Computed values

With r²SCAN+rVV10 with HSE06 band edges, we obtain for a Fm-3m NdSe (100)/I4/m Ba₂CaWO₆ (110) Schottky contact (remark: this method failed a lab check: a barrier's change between two metals on one substrate; 4f levels left out) an electron barrier of 0.13 eV and a hole barrier of 4.12 eV.
With r²SCAN with HSE06 band edges, we obtain for the Y₂Au/InGaP₂ (001) interface (remark: this method failed its lab check) an electron barrier of 0.25 eV and a hole barrier of 1.49 eV.